Calculated properties

crystal; space group; case; method; remark; result
Mo₂S₂SeTe; -; atomically thin sheet, +1.6% biaxial strain in its plane; GGA-PBEsol; -; average electron effective mass 0.51 mₑ
K₄RbCs₃I₈; R3̄m, #166; -; r2SCAN+rVV10; -; heat of formation -1.71 eV/atom
Pt gate on a-HfSiO₄; -; -; r²SCAN; "a learned potential made the glass; this method failed a lab check: effective work function on HfO₂"; effective work function 5.319 eV
GaHg₂AgS₄; I4̄2m, #121; point defect Mg_Ga; r2SCAN with HSE06 band edges; -; "ε(0/1-) − Ev 0.21 eV; Ec − ε(0/1-) 0.98 eV"
KVS2O8; R-3; neutral O vacancy (4-fold site), 36-atom cell; GGA-PBEsol; -; "net μ_spin per cell 6 μ_B; maximum site-projected spin moment 1.602 μ_B"
Mg₆ScY; P4/mmm, #123; -; r²SCAN; -; volume per atom 24.0 A^3/atom
alpha-BaZrP₂O₈; C2/m, #12; -; r²SCAN; has imaginary modes; "most negative phonon frequency -36 cm⁻¹; maximum phonon frequency 1192 cm⁻¹"
Ba3Mg2As4; C2/m; (010) surface, 4.5 Å film; HSE; -; theoretical band gap 1.02 eV
Ru9Ir7; P3m1; Au substituting for Ru (site 8 of 9), 11.1% Au; r²SCAN; -; "lattice parameter along the a axis 2.722 Å; lattice parameter c 35.08 Å; average distance from the dopant site to its 12 nearest neighbors 2.828 Å; volumetric strain based on volume per atom 1.861 %"
TiGeTe₆(100) surface; C2/m, #12; top layer 2 Te, then 2 Te and Te, from the bulk band edges; r2SCAN+rVV10; -; surface electron affinity χ 4.53 eV
MoWSi₄; P4/nmm, #129; -; PET-OMat-S (machine-learned potential); without LO-TO splitting; maximum zone-center phonon frequency (no LO-TO splitting) 429 cm⁻¹
Fe₁₀Ni₇O₂₄; C2/m, #12; -; r²SCAN; -; net magnetic moment μ 0.00 μ_B/atom
SiSeS; P2₁/c, #14; point defect Al_Si; r2SCAN+rVV10 with HSE06 band edges; -; emission linewidth at 300 K for electron capture by the 0 charge state 0.46 eV
ZnAuHf₄N₂; P6̄m2, #187; -; r²SCAN; -; "lattice parameter along the a axis 3.234 Å; lattice parameter c 13.86 Å; mass per unit volume 13.29 g cm⁻³; nearest-neighbor distance averaged over all atoms 2.407 Å; minimum nearest-neighbour distance 2.241 Å"
Ru-1212 (RuCu₂GdSr₂O₈); P4/mbm, #127; at 300 K; r²SCAN; "metallic, and in good metals electrons carry most of the heat; the lattice part leaves out scattering by electrons, so may be too high"; "lattice heat conductivity 3.5 W/(m·K); kL (no isotope scattering) 3.5 W/(m·K); lattice contribution to the thermal conductivity with 100 nm grains 3.0 W/(m·K); phonon thermal diffusivity 1.2 mm²/s; CV/V 2.83 MJ/(m³ K); anharmonic linewidth/frequency (heat-capacity-weighted, %) 3.9"
orthorhombic Ca₂Si; -; point defect Siᵢ; r2SCAN with HSE06 band edges; -; "ε(2+/1+) − Ev 0.03 eV; Ec − ε(2+/1+) 0.68 eV; ε(1+/0) − Ev 0.41 eV; Ec − ε(1+/0) 0.30 eV"
TiSc₃O; Pm3̄m, #221; on the lattice of Sc3SnO; HSE; -; theoretical band gap 0.00 eV
ZrPbO₃(110) surface; I4/mcm, #140; top layer Pb₂O₂, then O, from the bulk band edges; r²SCAN; -; surface IP 4.74 eV
Al₆Mn₆Ti; Imm2, #44; -; r²SCAN; -; "largest magnetic moment from the spin density integrated over an atomic sphere 2.96 μ_B; altermagnetic stabilisation energy, min E_other − min EAM -58 meV per magnetic atom"
Zr₅₂Ti₃₉W₉ glass; -; -; r²SCAN; a learned potential made the glass; "mass density ρm 6.770 g cm⁻³; average coordination number 12.27; bond length averaged over all bonds 3.060 Å; formation energy 0.152 eV/atom"
Hf3V2C2; I4/mmm; -; GGA-PBEsol; -; volume per atom 14.3 A^3/atom
SnPt₂Ti₂Si; Pm, #6; point defect Va_Ti, site 1b at 0.63 0.5 0.88; HSE; -; "ε(2+/1+) − Ev 0.29 eV; Ec − ε(2+/1+) 1.14 eV; ε(1+/0) − Ev 0.36 eV; Ec − ε(1+/0) 1.07 eV; ε(0/1-) − Ev 0.45 eV; Ec − ε(0/1-) 0.98 eV"
Zn₂IrMg₃; P2/m, #10; -; r²SCAN; -; "average Bader charge of Mg 1.58 e; average Bader charge of Ir -2.49 e; average Bader charge of Zn -1.13 e"
Au₇Sb₃; Immm, #71; -; r²SCAN; -; "optical dielectric constant (real part, 633 nm) -26; ε2 at 633 nm 21"